Simulation summary

According to r²SCAN+U shifted to the HSE06 gap, Fe2O7Zn3 (space group Cmc21, #36) has a theoretical absorption onset relative to the band gap of 0.07 eV, a photon energy at which the direct absorption coefficient reaches 10 μm⁻¹ of 1.81 eV, a 589 nm absorption coefficient due to k-conserving transitions of 37 per μm and a limiting efficiency of a 0.5-micrometre-thick solar cell based on the direct absorption spectrum of 28.2 %. According to r²SCAN shifted to the HSE06 gap, AgK2O12Pu3 (space group C2/m, #12) has a theoretical absorption onset relative to the band gap of 0.09 eV, a photon energy at which the direct absorption coefficient reaches 10 μm⁻¹ of 2.76 eV, a 589 nm absorption coefficient due to k-conserving transitions of 0.88 per μm and a limiting efficiency of a 0.5-micrometre-thick solar cell based on the direct absorption spectrum of 19.2 %. At the r²SCAN shifted to the HSE06 gap level, Ca2Fe2N3 (space group C2/m) shows a theoretical absorption onset relative to the band gap of 0.19 eV, a photon energy at which the direct absorption coefficient reaches 10 μm⁻¹ of 1.74 eV, a 589 nm absorption coefficient due to k-conserving transitions of 25 per μm and a limiting efficiency of a 0.5-micrometre-thick solar cell based on the direct absorption spectrum of 25.8 %. According to r²SCAN+U shifted to the HSE06 gap, BaO8P2W (space group C2/m, #12) has a theoretical absorption onset relative to the band gap of 1.80 eV, a photon energy at which the direct absorption coefficient reaches 10 μm⁻¹ of 4.39 eV, a 589 nm absorption coefficient due to k-conserving transitions of 0.047 per μm and a limiting efficiency of a 0.5-micrometre-thick solar cell based on the direct absorption spectrum of 1.7 %.